r2SCAN+rVV10 run on SiBiP (Cc) finished: elastic constant (C44) = 41.5 GPa, elastic constant (C55) = 25.8 GPa, elastic constant (C66) = 10.5 GPa, elastic constant (C15) = 5.0 GPa, elastic constant (C25) = -15.6 GPa, elastic constant (C35) = -37.2 GPa
r2SCAN+rVV10 run on triclinic C10H18AgN3O6 (P-1, no. 2) finished: elastic constant (C45) = 2.6 GPa, elastic constant (C46) = 2.1 GPa, elastic constant (C56) = 4.4 GPa
r2SCAN+rVV10 run on orthorhombic As1 Ba2 Mg1 Sb1 (Cmc21, no. 36) finished: elastic constant (C44) = 19.5 GPa, elastic constant (C55) = 27.1 GPa, elastic constant (C66) = 24.6 GPa
DFT (r2SCAN) run on tetragonal Co1 Fe1 P2 Zr1 (I-4m2, no. 119) finished: elastic constant (C11) = 337 GPa, elastic constant (C12) = 78.8 GPa, elastic constant (C13) = 145 GPa, elastic constant (C33) = 326 GPa, elastic constant (C44) = 107 GPa, elastic constant (C66) = 99.3 GPa
r2SCAN+rVV10 run on tetragonal Bi1 Ta1 Ti1 (P4/nmm, no. 129) finished: elastic constant (C11) = 129 GPa, elastic constant (C12) = 56.2 GPa, elastic constant (C13) = 38.0 GPa, elastic constant (C33) = 69.8 GPa, elastic constant (C44) = 15.8 GPa, elastic constant (C66) = 45.8 GPa
DFT (r2SCAN) run on rhombohedral Mg4 Ni5 Sb4 (R3m, no. 160) finished: elastic constant (C11) = 170 GPa, elastic constant (C12) = 73.0 GPa, elastic constant (C13) = 57.6 GPa, elastic constant (C33) = 180 GPa, elastic constant (C44) = 48.9 GPa, elastic constant (C14) = 10.2 GPa
r2SCAN+U run on orthorhombic Mg1 O10 V4 (Amm2, no. 38) finished: elastic constant (C11) = 166 GPa, elastic constant (C12) = 104 GPa, elastic constant (C13) = 30.8 GPa, elastic constant (C22) = 194 GPa, elastic constant (C23) = 41.2 GPa, elastic constant (C33) = 89.0 GPa
r2SCAN+rVV10 and PBEsol+U run on AlCrS3 (Cmc21) finished: elastic constant (C44) = 8.2 GPa, elastic constant (C55) = 47.6 GPa, elastic constant (C66) = 15.5 GPa
DFT (r2SCAN) run on monoclinic Ag1 Al1 Ca2 (P21/m, no. 11) finished: elastic constant (C46) = 5.3 GPa
DFT (r2SCAN) run on orthorhombic Hf1 Pt3 Sc2 (Immm, no. 71) finished: elastic constant (C44) = 67.8 GPa, elastic constant (C55) = 35.9 GPa, elastic constant (C66) = 72.3 GPa
DFT (r2SCAN) run on triclinic P5 Re2 (P-1, no. 2) finished: elastic constant (C11) = 325 GPa, elastic constant (C12) = 91.2 GPa, elastic constant (C13) = 114 GPa, elastic constant (C22) = 379 GPa, elastic constant (C23) = 77.8 GPa, elastic constant (C33) = 312 GPa
r2SCAN+rVV10 run on cubic Te1 Yb1 (Fm-3m, no. 225) finished: elastic constant (C11) = 121 GPa, elastic constant (C12) = 6.8 GPa, elastic constant (C44) = 22.3 GPa
DFT (r2SCAN) run on triclinic Gd2 O15 W4 (P-1, no. 2) finished: elastic constant (C11) = 68.5 GPa, elastic constant (C12) = 43.3 GPa, elastic constant (C13) = 49.7 GPa, elastic constant (C22) = 135 GPa, elastic constant (C23) = 56.9 GPa, elastic constant (C33) = 129 GPa
DFT (r2SCAN) run on orthorhombic Ca5 N5 Ta1 (Pbcm, no. 57) finished: elastic constant (C44) = 51.9 GPa, elastic constant (C55) = 50.9 GPa, elastic constant (C66) = 26.8 GPa
DFT (r2SCAN) run on orthorhombic Ba1 Ga2 Ge1 In1 (Imm2, no. 44) finished: elastic constant (C44) = 28.6 GPa, elastic constant (C55) = 41.4 GPa, elastic constant (C66) = 28.4 GPa
DFT (r2SCAN) run on V5Fe4P4 (I4/m) finished: elastic constant (C11) = 311 GPa, elastic constant (C12) = 102 GPa, elastic constant (C13) = 154 GPa, elastic constant (C33) = 302 GPa, elastic constant (C44) = 134 GPa, elastic constant (C66) = 90.1 GPa
DFT (r2SCAN) run on orthorhombic Ag1 Cu1 Pd1 (Cmcm, no. 63) finished: elastic constant (C44) = 58.5 GPa, elastic constant (C55) = 48.5 GPa, elastic constant (C66) = 20.4 GPa
DFT (r2SCAN) run on tetragonal Al2 Cu4 Sc1 Zn1 (P4/mmm, no. 123) finished: elastic constant (C11) = 218 GPa, elastic constant (C12) = 36.1 GPa, elastic constant (C13) = 113 GPa, elastic constant (C33) = 128 GPa, elastic constant (C44) = 76.4 GPa, elastic constant (C66) = 33.2 GPa
r2SCAN+rVV10 run on triclinic C16H11N3 (P-1, no. 2) finished: elastic constant (C11) = 20.9 GPa, elastic constant (C12) = 5.8 GPa, elastic constant (C13) = 8.5 GPa, elastic constant (C22) = 18.5 GPa, elastic constant (C23) = 8.6 GPa, elastic constant (C33) = 21.2 GPa
r2SCAN+rVV10 run on monoclinic As2 Ba1 Bi1 (C2/m, no. 12) finished: elastic constant (C11) = 62.4 GPa, elastic constant (C12) = 21.7 GPa, elastic constant (C13) = 25.7 GPa, elastic constant (C22) = 70.9 GPa, elastic constant (C23) = 12.6 GPa, elastic constant (C33) = 74.0 GPa
r2SCAN+rVV10 run on SrCa2Sn3Te6 (C2/m) finished: elastic constant (C44) = 47.7 GPa, elastic constant (C55) = 20.7 GPa, elastic constant (C66) = 17.0 GPa, elastic constant (C15) = 13.1 GPa, elastic constant (C25) = -8.4 GPa, elastic constant (C35) = -8.0 GPa
DFT (r2SCAN) run on triclinic Al2 Ca1 N6 Si2 Sr1 (P1, no. 1) finished: elastic constant (C11) = 366 GPa, elastic constant (C12) = 81.5 GPa, elastic constant (C13) = 97.3 GPa, elastic constant (C22) = 308 GPa, elastic constant (C23) = 130 GPa, elastic constant (C33) = 286 GPa
DFT (r2SCAN) run on orthorhombic Ge2 Ir1 Ni1 (Pmn21, no. 31) finished: elastic constant (C44) = 120 GPa, elastic constant (C55) = 80.8 GPa, elastic constant (C66) = 105 GPa
DFT (r2SCAN) run on hexagonal Al1 Mg1 S7 Y3 (P63, no. 173) finished: elastic constant (C11) = 111 GPa, elastic constant (C12) = 30.9 GPa, elastic constant (C13) = 40.1 GPa, elastic constant (C33) = 109 GPa, elastic constant (C44) = 42.9 GPa